Calculated properties

r2SCAN meta-GGA predicts that SrMgAg4Sn2 (space group R-3m) has a width of the hyperbolic region of 0.00 eV and an average imaginary part of the interband relative permittivity (800–2500 nm) of 28.
r2SCAN meta-GGA predicts that SrPdGa (space group Pnma) has a width of the hyperbolic region of 0.00 eV and an average imaginary part of the interband relative permittivity (800–2500 nm) of 33.
r2SCAN meta-GGA predicts that LiAgAl (space group P3m1) has a width of the hyperbolic region of 0.00 eV and an average imaginary part of the interband relative permittivity (800–2500 nm) of 21.
r²SCAN+rVV10 gives MgBi2 (space group I4/mmm) a width of the hyperbolic region of 0.00 eV and an average imaginary part of the interband relative permittivity (800–2500 nm) of 22.
r2SCAN meta-GGA gives BaRhGa2 (space group Pmmn) a width of the hyperbolic region of 0.19 eV and an average imaginary part of the interband relative permittivity (800–2500 nm) of 33.
r²SCAN+rVV10 predicts that YTe2S (space group Cmcm) has a width of the hyperbolic region of 2.21 eV and an average imaginary part of the interband relative permittivity (800–2500 nm) of 9.6.
r2SCAN meta-GGA predicts that CaMg5Au2 (space group Immm) has a width of the hyperbolic region of 0.00 eV and an average imaginary part of the interband relative permittivity (800–2500 nm) of 38.
r2SCAN meta-GGA gives SrCa2Zn2Ga2 (space group R-3m) a width of the hyperbolic region of 0.00 eV and an average imaginary part of the interband relative permittivity (800–2500 nm) of 19.